{"formula": "Ti2BN", "sg": "No. 63", "xc": "r²SCAN", "relative spread of the superconducting gap over the Fermi surface (r2SCAN, with any SOC correction) [%]": 251, "intrinsic London penetration depth from r²SCAN, with any correction for spin-orbit coupling [nm]": 61, "ξ0 (clean limit, r2SCAN + any SOC correction) [nm]": 1173, "r2SCAN λ⟨ω²⟩ with spin-orbit correction where applied [meV²]": 760, "r2SCAN logarithmically averaged phonon energy ħω_log, with the spin-orbit coupling correction if any [meV]": 34.9, "clean-limit depairing current density [MA/cm²]": 2.29}
{"formula": "Nb4N5", "sg": "No. 87", "xc": "r²SCAN", "relative spread of the superconducting gap over the Fermi surface (r2SCAN, with any SOC correction) [%]": 75, "intrinsic London penetration depth from r²SCAN, with any correction for spin-orbit coupling [nm]": 70, "ξ0 (clean limit, r2SCAN + any SOC correction) [nm]": 14, "r2SCAN λ⟨ω²⟩ with spin-orbit correction where applied [meV²]": 993, "r2SCAN logarithmically averaged phonon energy ħω_log, with the spin-orbit coupling correction if any [meV]": 6.5}